Formula  Symmetry  Theory  Result
CrNiBiO₅  P1̄  r²SCAN+U  Cr–O nearest-neighbor distance 1.66 Å; Ni–O nearest-neighbor distance 2.03 Å; Bi–O nearest-neighbor distance 2.12 Å
Al₂CdSiO₆  C2/c  r2SCAN meta-GGA  conduction-band density-of-states effective mass 0.46 m0; electron effective density of states (Nc) at 300 K 7.8e+18 per cm³; gap to the next-higher conduction band 2.13 eV; effective mass (holes) 14 m0; m*_DOS,h 16 m0; valence-band effective DOS at 300 K 1.6e+21 per cm³
Al₂Au₂MgSc  P3̄m1  r2SCAN meta-GGA  mean atoms-in-molecules (AIM) charge on Sc 1.55 e; mean atoms-in-molecules (AIM) charge on Mg 1.61 e; mean atoms-in-molecules (AIM) charge on Au -2.93 e; mean atoms-in-molecules (AIM) charge on Al 1.35 e
ScCuEuSe₂S  Cmcm  r²SCAN shifted to the HSE06 gap  static refractive index n(0) 2.93; clamped-ion dielectric permittivity ε(∞) 8.57; 589 nm refractive index 2.89; birefringence in the long-wavelength limit 0.186; optical anisotropy Δn (589 nm) 0.255; photon energy at which the direct absorption coefficient reaches 1 μm⁻¹ 1.35 eV
BaAu2Zn4  Pnma  r2SCAN meta-GGA  Ba 5p orbital occupancy per atom 6.0; normalized first moment of the occupied Ba 5p projected density of states about EF -13.63 eV; Au 5d orbital occupancy per atom 9.8; normalized first moment of the occupied Au 5d projected density of states about EF -4.94 eV; Zn 3d orbital occupancy per atom 10; normalized first moment of the occupied Zn 3d projected density of states about EF -7.48 eV
Zn₃Fe₂Zr₃  P6̄2m  r2SCAN meta-GGA  worst-axis resistivity scaling figure of merit ρ0 × λ 43.2 ×10⁻¹⁶ Ω m²; spin polarization of the current 31 %
AcLi₃AsP  C2/m  HSE06 hybrid DFT  GH 41.19 GPa; Young's modulus E in the Hill approximation 98.51 GPa; energy relative to the composition-weighted average of Li₃AcP₂ and Li₃AcAs₂ in their P3̄m1 forms 2.493 meV atom⁻¹; Hill-averaged Poisson ratio 0.196; longitudinal sound velocity vl (polycrystalline) 4.667 km s⁻¹; transverse acoustic velocity vT in polycrystalline form 2.870 km s⁻¹
Ga₄Ag₆Ca  P6̄m2  r2SCAN meta-GGA  Vzz(Ca) -0.69 ×10²¹ V/m²; Ca quadrupolar asymmetry parameter ηQ 0.00; unsigned quadrupole coupling constant (QCC) of Ca 0.678 MHz; highest Ca NQR frequency 0.145 MHz